Computed values

compound	symmetry	method	result
cubic Sr₂ZrHfO₆	No. 225	PBEsol	volume of the conventional unit cell 558.6 Å³; number of atoms in the cell 40; volume per atom 13.97 Å³
Hf5NbRu6	Immm	PET-MAD-S 1.6 (machine-learned potential)	volume of the unit cell 404.3 Å³; number of atoms in the cell 24
monoclinic Sb₂S₃	No. 11	r2SCAN	unit-cell volume (Z = 2) 263.2 Å³
tetragonal LuCo₂P₂	No. 139	r2SCAN	unit cell volume 132.5 Å³; number of formula units Z 2; volume per atom 13.25 Å³
orthorhombic Ru₂VO₄F₂	No. 58	r2SCAN+U	unit cell volume 197.6 Å³; number of atoms in the cell 18
orthorhombic NaGe₃P₃	No. 26	SevenNet-l3i5 (machine-learned potential)	conventional cell volume 325.3 Å³; number of atoms in the cell 14
trigonal BeTe	No. 164	LDA	volume of the conventional unit cell (Z = 2) 88.53 Å³
Hg3ZnSTe3	R3m	LDA	unit cell volume (hexagonal axes) 712.6 Å³; number of formula units Z 3
tetragonal CuGa₃Bi₂Te₂	No. 115	LDA	unit cell volume (8 atoms) 225.5 Å³
BaPb2Cl3F3	P-62m	HSE06	unit cell volume (9 atoms) 188.4 Å³
monoclinic C₁₃H₁₇BrClNO₂	No. 4	r2SCAN+rVV10	unit-cell volume (70 atoms) 675.5 Å³; volume per atom 9.650 Å³
hexagonal NbW₂CN₂	No. 187	PBEsol	unit cell volume (Z = 1) 61.80 Å³; volume per atom 10.30 Å³
K3B6O10Cl	R3m	r2SCAN	volume of the unit cell (hexagonal axes) 778.2 Å³; number of atoms in the cell 60
LaPtGe2Si	I4mm	AM05	unit-cell volume 191.4 Å³; number of formula units Z 2
monoclinic Ca₃Al₂As₄	No. 15	r2SCAN	volume of the unit cell (Z = 4) 870.8 Å³; volume per atom 24.19 Å³
tetragonal CaY₂InO	No. 123	rSCAN	volume of the unit cell 109.6 Å³; number of formula units Z 1; volume per atom 21.92 Å³